DFT results

At the r²SCAN+rVV10, averaged at 300 K, over all directions level, SrAlSbO (space group P6<sub>3</sub>mc) shows an average effective mass of holes of 0.57 m_0.
At the r²SCAN+rVV10, without spin-orbit coupling, averaged at 300 K, over all directions level, Ba<sub>2</sub>ZnSi<sub>2</sub>O<sub>7</sub> (space group C2/c) shows an average effective mass of holes of 3.43 m_0.